SnGeO3 [R-3], at 600 K by r2SCAN+rVV10 => median free path ℓ of the phonons that carry heat 86 nm, median heat-carrier speed 3.1 km/s, median heat-carrier lifetime 24 ps
Y3O2(SeO3)2Cl [Pnma], at 300 K by r²SCAN => median free path ℓ of the phonons that carry heat 16 nm, median heat-carrier speed 2.3 km/s, median heat-carrier lifetime 7.0 ps
Ba5Ti2N6 [P-1], at 300 K by r²SCAN => median free path ℓ of the phonons that carry heat 19 nm, median heat-carrier speed 2.1 km/s, median heat-carrier lifetime 8.4 ps
Ba2YInTe5 [Cmc21], at 300 K by r2SCAN+rVV10 => median free path ℓ of the phonons that carry heat 23 nm, median heat-carrier speed 1.4 km/s, median heat-carrier lifetime 15 ps
wurtz-stannite AgCd2GaSe4, at 300 K by r2SCAN+rVV10 => median free path ℓ of the phonons that carry heat 55 nm, median heat-carrier speed 1.4 km/s, median heat-carrier lifetime 31 ps
ZnAlCrS4 [Imma], at 300 K by r²SCAN => median free path ℓ of the phonons that carry heat 170 nm, median heat-carrier speed 3.6 km/s, median heat-carrier lifetime 42 ps
Lu6WO12 [R-3], at 300 K by r²SCAN => median free path ℓ of the phonons that carry heat 52 nm, median heat-carrier speed 2.5 km/s, median heat-carrier lifetime 15 ps
KTbGeS4 [P21], at 300 K by r2SCAN+rVV10 => median free path ℓ of the phonons that carry heat 19 nm, median heat-carrier speed 2.1 km/s, median heat-carrier lifetime 8.1 ps
Ba3CrNb2O9 [P-3m1], at 300 K by r2SCAN+U => median free path ℓ of the phonons that carry heat 81 nm, median heat-carrier speed 3.3 km/s, median heat-carrier lifetime 22 ps
AgCu2MnS4 [I-42m], at 300 K by r²SCAN => median free path ℓ of the phonons that carry heat 26 nm, median heat-carrier speed 1.8 km/s, median heat-carrier lifetime 13 ps
rutile IrO2, at 600 K by r²SCAN => median free path ℓ of the phonons that carry heat 78 nm, median heat-carrier speed 3.5 km/s, median heat-carrier lifetime 19 ps
AgTiF6 [P-1], at 300 K by r²SCAN => median free path ℓ of the phonons that carry heat 5.4 nm, median heat-carrier speed 2.4 km/s, median heat-carrier lifetime 2.3 ps